| formula | space group | case | theory | result |
|---|---|---|---|---|
| cubic TiFeCoIn | F-43m | - | GGA-PBEsol | compression modulus 190 GPa |
| MgAl2TeSe3 | P1 | - | r²SCAN+rVV10 | distance to the convex hull 11 meV/atom; cohesive energy 3.87 eV per atom; mass density 3.90 g/cm^3; energy of formation including the spin-orbit interaction -1.020 eV per atom |
| La2Zr2O7 | Fd-3m | - | G0W0 with spin-orbit coupling | calculated VBM–CBM gap 6.02 eV |
| tetragonal Ta2WFe | P4/mmm | - | r²SCAN | absorption cross section per unit volume of a small sphere in water from 400 to 700 nm 11 μm²/μm³; absorption cross section per unit volume of a small sphere in water from 700 to 1350 nm 4.9 μm²/μm³ |
| monoclinic Sm3SbO3 | C2/m | - | r²SCAN | rms displacement u_rms of O along [100] at T = 298 K 0.089 Å; b-axis RMS displacement of O at 298 K 0.079 Å; rms vibrational amplitude of oxygen in the c direction at 298 K 0.095 Å |
| monoclinic Ba3In2P4 | C2/c | substitutional magnesium impurity at the indium site (Mg_In), in the growth limit that most favours this defect | r²SCAN+rVV10 with HSE06 band edges | defect formation energy E^f for a mid-gap Fermi level 0.13 eV |
| hexagonal Ti2MoC2Si | P-6m2 | neutral native titanium interstitial (Ti_i), 48-atom cell, chemical potentials of the pure elements | GGA-PBEsol | formation energy 0.94 eV |
| hexagonal CaCrGe3 | P63/mmc | - | r²SCAN | absorption cross section per unit volume of a small sphere in water from 400 to 700 nm 8.7 μm²/μm³; absorption cross section per unit volume of a small sphere in water from 700 to 1350 nm 1.9 μm²/μm³ |
| CaLaNi | Cmcm | - | r²SCAN | density of states at the Fermi level 0.85 per eV per atom |
| hexagonal NaIrSe2 | P63/mmc | - | an optimally tuned hybrid (PBE-based) | optimally tuned αSR 12.8 %; spread Ω of the Wannier function used in the optimal tuning 1.56 Å² |
| orthorhombic Sc3OsZn2 | Cmmm | - | r²SCAN | optical reflectivity R at 450 nm 49 %; optical reflectivity R at 550 nm 51 %; optical reflectivity R at 633 nm 46 %; optical reflectivity R at 650 nm 44 % |
| orthorhombic LaYPt10 | Pmmm | - | r²SCAN | orbital-resolved DOS at EF for La 5d (eV⁻¹ per La atom) 0.21; orbital-resolved DOS at EF for La 4f (eV⁻¹ per La atom) 0.054; orbital-resolved DOS at EF for Y 4d (eV⁻¹ per Y atom) 0.24; orbital-resolved DOS at EF for Pt 5d (eV⁻¹ per Pt atom) 0.60 |
| tetragonal CrFeNi | I4mm | - | r²SCAN | absorption cross section per unit volume of a small sphere in water from 400 to 700 nm 10 μm²/μm³; absorption cross section per unit volume of a small sphere in water from 700 to 1350 nm 2.3 μm²/μm³ |
| Ru6Al5Si | Cmmm | - | r²SCAN | wavelength of the reflectance dip 570 nm; reflectivity at the dip 20 % |
| monoclinic Rb2YNpSe4 | P2/m | - | r²SCAN+rVV10 shifted to the HSE06 gap | principal refractive index at 589 nm (axis nearly normal to the ab plane) 2.32; index of refraction at 589 nm along a principal axis tilted 5° from a 2.64; b-axis refractive index at 589 nm 2.79 |
| monoclinic Ba6Te5Se | C2/m | mobile electrons | r²SCAN + spin-orbit coupling | peak thermoelectric power factor per relaxation time at 300 K 10 ×10¹⁰ W/(m K² s); peak thermoelectric power factor per relaxation time at 600 K 26 ×10¹⁰ W/(m K² s); peak thermoelectric power factor per relaxation time at 900 K 44 ×10¹⁰ W/(m K² s) |
| monoclinic Tl2Rh2USe6 | C2/m | - | r²SCAN+rVV10 | density of states at the Fermi level 0.27 per eV per atom |
| trigonal Cs2RhAgH6 | P-3m1 | - | r²SCAN | me* (DOS) 4.6 m_0; conduction-band effective DOS at 300 K 2.5e+20 cm⁻³; energy separation between the two lowest conduction bands 0.00 eV; effective mass of holes 2.4 m_0; density of states effective mass of holes 5.0 m_0; VB effective density of states at 300 K 2.8e+20 cm⁻³ |
| film of V(110) on Pr2O2Te(103) | - | - | r²SCAN+rVV10 | shortest interatomic distance across the interface 1.88 Å; interface dipole Δ 2.55 eV |
| Cd2GeP4 | Pnma | interstitial H | DD-RSH-CAM | ε(+/-) − Ev 1.05 eV; Ec − ε(+/-) 0.21 eV |
| rhombohedral RbTcCl6 | R-3m | - | r²SCAN+rVV10 | worst-axis resistivity scaling figure of merit ρ0 × λ 160 ×10⁻¹⁶ Ω m²; current spin polarisation P 100 % |
| tetragonal SiO2 | I-42d | free holes | r²SCAN + spin-orbit coupling | thermoelectric power at 300 K and a carrier density of 1e+18 cm⁻³ 736 μV K⁻¹; thermoelectric power at 300 K and a carrier density of 1e+19 cm⁻³ 538 μV K⁻¹; thermoelectric power at 300 K and a carrier density of 1e+20 cm⁻³ 342 μV K⁻¹; thermoelectric power at 300 K and a carrier density of 1e+21 cm⁻³ 166 μV K⁻¹ |
| In5Ga2Sn4 | C2/m | - | r²SCAN | calculated band gap including spin-orbit coupling 0.00 eV |
| rhombohedral Y3IrO6 | R-3 | (21-34) facet, YO2 termination above YIrO2 | r²SCAN | occupied surface-state energy referenced to the valence band top 0.24 eV; empty surface state depth below EC 2.07 eV; mean tensile surface stress (τ11 + τ22)/2 0.5 N/m |